r²SCAN shifted to the HSE06 gap run on Ra(BF4)2 (C2/m) finished: refractive index at long wavelengths = 1.42, electronic permittivity = 2.01, refractive index at 589 nm = 1.42, birefringence at long wavelengths = 0.004, birefringence at 589 nm = 0.004, Abbe number = 140
r2SCAN run on Ba2IrN2 (#139) finished: interband ε2 (0.5 eV) = 5.3, interband ε2 (0.75 eV) = 2.0, interband ε2 (1 eV) = 2.6, interband ε2 (1.25 eV) = 3.6, interband ε2 (1.5 eV) = 4.0, interband ε2 (2 eV) = 2.0